DFT results

compound, system, method, remark, heat of solution at saturation [eV], change of volume [Å³ per solute atom]
rock-salt hafnium nitride, dilute Ru dopant, r2SCAN, it replaces Hf, 4.08, -2.4